| crystal | space group | method | remark | result |
|---|---|---|---|---|
| Ga2AlP2Sb | #156 | DFT-PBEsol | - | frequency of the lowest Γ-point optical mode (negative values denote imaginary frequencies) 50.63 cm-1; mean phonon thermal conductivity κph at a temperature of 300 K 18.86 W/(m K); κL (⊥ c, 300 K) 22.10 W/(m K); κL,c(300 K) 12.40 W/(m K); isotopically pure lattice thermal conductivity κ_pure at room temperature, averaged over x, y and z 19.20 W/(m K) |
| WFe2AuN | #123 | hybrid DFT (HSE06) | not the ground state | magnetization M 1.09 μB per atom |
| Ba3LaV3O12 | Cm | r2SCAN with spin–orbit coupling | - | magnitude of the valence-band spin splitting 0.00 meV; valence-band spin-splitting strength αv 0.05 eV Å; conduction-band spin splitting 0.00 meV |
| ZrNb2Te6 | #12 | hybrid DFT (HSE06) | - | calculated E_gap 0.00 eV |